Computed values

formula & symmetry & functional & result \\
\hline
Mg₂Cd₂Zn₂Se₅S & No. 5 & DFT (PBEsol) & unit cell volume 596.1 Å³; number of formula units Z 2 \\
Zn₃AlAsTe₃ & No. 160 & r2SCAN+rVV10 & unit cell volume (hexagonal axes, 24 atoms) 642.5 Å³ \\
defect chalcopyrite ZnGa2Se4 & I-4 & rev-vdW-DF2 & unit cell volume 338.9 Å³; number of formula units Z 2; volume per atom 24.21 Å³ \\
Al3PAs2 & P3m1 & PET-OMAD-S (machine-learned potential) & unit cell volume 132.3 Å³; number of atoms in the cell 6 \\